Computed values

We ran r²SCAN on Ni₀.₆₉Co₀.₂₅P₀.₀₆ metallic glass (remark: a learned potential made the glass; some cells are partly ordered) and found that its vibrational entropy (300 K) is 3.58 k_B per atom and its ZPVE is 37.0 meV/atom. We ran r2SCAN+rVV10 on a-Sb₀.₄Te₀.₃₅Ge₀.₂₅ (remark: a learned potential made the glass) and found that its vibrational entropy (300 K) is 5.60 k_B per atom and its ZPVE is 20.1 meV/atom. We ran r2SCAN+rVV10 on amorphous Si80Ti20 oxide (remark: a learned potential made the glass; the cells have voids) and found that its vibrational entropy (300 K) is 1.80 k_B per atom and its ZPVE is 99.1 meV/atom. We ran r²SCAN on Fe₀.₇₃B₀.₂₇ metallic glass (remark: a learned potential made the glass) and found that its vibrational entropy (300 K) is 2.78 k_B per atom and its ZPVE is 53.6 meV/atom. When amorphous Ge26S58Te16 is calculated with r2SCAN+rVV10 (remark: a learned potential made the glass), the vibrational entropy (300 K) is 4.08 k_B per atom and the ZPVE is 38.7 meV/atom. We ran r2SCAN+rVV10 on amorphous Hf59Al41 oxynitride with 42% N (remark: a learned potential made the glass) and found that its vibrational entropy (300 K) is 2.14 k_B per atom and its ZPVE is 76.8 meV/atom. We ran r2SCAN+rVV10 on amorphous Nb55Si45 oxide (remark: a learned potential made the glass; the cells have voids) and found that its vibrational entropy (300 K) is 2.09 k_B per atom and its ZPVE is 85.6 meV/atom. We ran r2SCAN+rVV10 on a-In₀.₃₅Zn₀.₂₅Ge₀.₂₁Sn₀.₁₉O₁.₅₇ (remark: a learned potential made the glass) and found that its vibrational entropy (300 K) is 2.55 k_B per atom and its ZPVE is 66.0 meV/atom. We ran r²SCAN on Co₀.₈₆Zr₀.₁₄ metallic glass (remark: a learned potential made the glass; some cells are partly ordered) and found that its vibrational entropy (300 K) is 3.78 k_B per atom and its ZPVE is 34.0 meV/atom. When Co₀.₆₉P₀.₂Mo₀.₀₆B₀.₀₅ metallic glass is calculated with r²SCAN (remark: a learned potential made the glass), the vibrational entropy (300 K) is 3.21 k_B per atom and the ZPVE is 43.9 meV/atom. We ran r2SCAN+rVV10 on amorphous hafnium strontium aluminum oxynitride (Hf₀.₇₅Sr₀.₁₉Al₀.₀₆O₁.₁₂₄N₀.₄₃₇) (remark: a learned potential made the glass) and found that its vibrational entropy (300 K) is 2.60 k_B per atom and its ZPVE is 65.4 meV/atom. We ran r2SCAN+rVV10 on a-C₀.₅₆B₀.₄₄ (2.501 g/cc) (remark: a learned potential made the glass) and found that its vibrational entropy (300 K) is 0.758 k_B per atom and its ZPVE is 140 meV/atom. When amorphous Sn34Ga33Zn33 oxide is calculated with r2SCAN+rVV10 (remark: a learned potential made the glass), the vibrational entropy (300 K) is 2.48 k_B per atom and the ZPVE is 66.4 meV/atom. When amorphous silicon aluminum oxynitride (Si₀.₆₄Al₀.₃₆O₀.₆₉₃N₀.₇₅₁) is calculated with r2SCAN+rVV10 (remark: a learned potential made the glass), the vibrational entropy (300 K) is 1.41 k_B per atom and the ZPVE is 103 meV/atom. We ran r2SCAN+rVV10 on amorphous hafnium aluminum silicon zirconium oxynitride (Hf₀.₇₆Al₀.₁₄Si₀.₀₅Zr₀.₀₅O₁.₁₁N₀.₅₄₇) (remark: a learned potential made the glass) and found that its vibrational entropy (300 K) is 2.31 k_B per atom and its ZPVE is 72.3 meV/atom. When a-Sn₀.₄₄In₀.₂₁Ga₀.₁₈Al₀.₁₇O₁.₇₂ is calculated with r2SCAN+rVV10 (remark: a learned potential made the glass), the vibrational entropy (300 K) is 2.29 k_B per atom and the ZPVE is 71.1 meV/atom.